Calculated properties

V3GeC in Cmcm, No. 63, (010) face, top layer a half layer of Ge, then 2 V by r2SCAN -> workfunction 4.5 eV
half-Heusler MgCuSb in F-43m, (110) surface by r2SCAN -> workfunction 3.9 eV
La3Sb2S in P-3m1, (10-10) surface, 11.5 Å film by r2SCAN -> workfunction 3.0 eV
Mg5Rh2 in P6_3/mmc, No. 194, (0001) face, top layer 3 Mg, then Mg3Rh4 by r2SCAN -> workfunction 3.4 eV